First-principles data

Ag2 Pa1 Se4 Tl2 in C2/m, No. 12
functional: r²SCAN+rVV10 shifted to the HSE06 gap
index of refraction at 5° to the a-axis for a wavelength of 589 nm: 2.96
index of refraction at 589 nm for light polarized almost perpendicular to the ac-plane: 3.00
RI at 589 nm (close to the ab-plane normal): 3.10